Simulation summary

When C₈H₁₂ClN₃O₃S (P2₁, no. 4) is calculated with r2SCAN+rVV10, the hole mass (at 2° from [101]) is 4.6 m_e, the hole mass (along b) is 19 m_e and the hole mass (at 7° from [10−1]) is 42 m_e.